DFT results

At the DFT (PBEsol) level, Th2Pd2In [No. 127] shows a unit-cell volume (10 atoms) of 232.5 Å³. At the r2SCAN meta-GGA level, SrCaLu2O5 [No. 11] shows a volume of the conventional unit cell (Z = 4) of 510.1 Å³. According to DFT (PBEsol), rock-salt ZnS [Fm-3m] has a unit cell volume of 126.6 Å³ and a number of formula units Z of 4. According to HSE06 hybrid DFT, RuGe [No. 221] has a unit cell volume (2 atoms) of 26.85 Å³. According to DFT (PBEsol), NiCo2CuAl2 [No. 115] has a cell volume (12 atoms) of 166.2 Å³. At the optB86b-vdW level, Mg2CdZn2O5 [No. 119] shows a unit cell volume of 256.8 Å³ and a number of formula units Z of 2. At the optB88-vdW level, Mg2TiO4 [C2/m] shows a conventional cell volume of 164.7 Å³, a number of atoms in the cell of 14 and a volume per atom of 11.76 Å³. At the HSE12s level, Na2MoO2S2 [No. 15] shows a unit cell volume (Z = 4) of 603.8 Å³. At the r2SCAN meta-GGA level, LaZrNbN3 [No. 11] shows a cell volume V (Z = 2) of 161.0 Å³. At the LAK level, SiSn [R-3m] shows a cell volume (hexagonal axes) of 339.0 Å³ and a number of atoms in the cell of 12. At the r²SCAN+rVV10 level, AlSnBrCl4 [No. 12] shows a unit cell volume of 911.1 Å³ and a number of atoms in the cell of 28. According to DFT (PBEsol), Fe2Pb [No. 194] has a unit cell volume (6 atoms) of 91.13 Å³. According to GFN1-xTB (tight binding), ordered Si0.5Ge0.5 [No. 51] has a cell volume (4 atoms) of 92.40 Å³ and a volume per atom of 23.10 Å³. At the PET-MAD-S 1.6 (machine-learned potential) level, Mg2AuInS4 [No. 121] shows a volume of the conventional unit cell (Z = 2) of 374.8 Å³ and a volume per atom of 23.43 Å³. At the DFT (PBE) level, rock-salt europium selenide shows a cell volume V (Z = 4) of 226.6 Å³. At the rev-vdW-DF2 level, KSnAs [No. 186] shows a unit-cell volume of 189.4 Å³ and a number of atoms in the cell of 6.